Simulation summary

We ran r2SCAN+rVV10 on the (10-1) surface of SO3 [P21/c] (ending in 2 O over S) and found that its specific surface energy is 0.26 J/m2.